First-principles data

r2SCAN meta-GGA run on Li2AgBiCl6 (space group R3, rhombohedral) finished: E_hull = 2 meV/atom, cohesive energy Ec = 3.02 eV/atom, ρ = 3.89 g/cm3, formation energy E_f calculated with spin–orbit coupling (SOC) = -1.370 eV/atom
r2SCAN+rVV10 run on Sr3Pu2HfAs6 (space group C2/m, monoclinic) finished: electron effective mass = 14.00 mₑ
r2SCAN meta-GGA run on CaLaPd2Zn2 (space group P-3m1, trigonal) finished: EFG tensor eigenvalue Vzz for Ca = -0.77 ×10²¹ V/m², ηQ(Ca) = 0.00, modulus of the calcium nuclear quadrupole coupling e²Qq/h = 0.757 MHz, highest Ca NQR frequency = 0.162 MHz, EFG tensor eigenvalue Vzz for La = -4.34 ×10²¹ V/m², ηQ(La) = 0.00
DD-RSH-CAM run on tetragonal barium titanate (space group P4mm, tetragonal), Cr incorporated on the Ba sublattice (remark: further charges may be stable; By its imaginary polar vibration the perfect crystal would distort at 0 K, and these numbers are for the undistorted form) finished: (+3/+1) transition level above the valence band = 0.93 eV, (+3/+1) transition level below the conduction band = 3.41 eV, (+1/0) donor level above the valence band = 2.53 eV, donor ionization energy (+1/0) = 1.81 eV
r2SCAN with HSE06 band edges run on Ca2Zr3O8 (space group C2/m, monoclinic), Ca vacancy (remark: further charges may be stable) finished: ZPL position for electron capture by a center of charge -1 = 3.94 eV, relaxation energy E_rel (electron capture, initial charge -1) = 1.48 eV, mean phonon energy ħω for electron capture at q = -1 = 55 meV, lower bound on the HR factor for electron capture at charge -1 = 26.9, classical CC-diagram barrier to nonradiative electron trapping by a defect of charge -1 = 1.02 eV, luminescence band maximum for radiative capture of an electron by the defect with charge -1 = 2.46 eV
r2SCAN+rVV10 run on non-crystalline germanium-tellurium-selenium (33 at.% Ge, 16 at.% Te and 51 at.% Se) (remark: a learned potential made the glass; this method failed its lab check; its conductivities tend to be low) finished: vibrational thermal conductivity at 600 K in the Allen–Feldman model = 0.148 W m⁻¹ K⁻¹
PBEsol+DMFT run on Au2Ni2TeO6 (space group C2/m, monoclinic) (remark: not the ground state) finished: long-time d-shell moment in the paramagnet (maximum over sites) = 1.866 μ_B, largest instantaneous d-shell moment m_inst = 1.907 μ_B
r2SCAN meta-GGA run on La2MnAgAs2O2 (space group P-4m2, tetragonal) finished: theoretical band gap of the insulating spin channel = 1.20 eV
r2SCAN+rVV10 run on Na2MnHf2Se6 (space group C2/m, monoclinic) finished: energy offset ΔE to the next same-spin valence band = 0.08 eV
r2SCAN meta-GGA run on Ca2MgSn2 (space group P4/mbm) finished: Drude plasma frequency = 2.61 eV, RMS Fermi velocity = 4.80 ×10⁵ m/s, ρλ = 38.7 ×10⁻¹⁶ Ω m², ωp,min = 2.42 eV, maximum Drude plasma frequency = 2.70 eV, ρ × λ (best axis) = 34.9 ×10⁻¹⁶ Ω m²
r2SCAN + SOC run on BaY2ZnO5 (space group Pnma), holes finished: peak τ-scaled power factor σS²/τ at room temperature = 12 ×10¹⁰ W/(m K² s), peak τ-scaled power factor σS²/τ at 600 K = 24 ×10¹⁰ W/(m K² s), peak τ-scaled power factor σS²/τ at 900 K = 31 ×10¹⁰ W/(m K² s)
HSEsol run on Ni3Te2Se4 (space group C2/m), (110) surface, 10.8 Å film finished: workfunction = 5.44 eV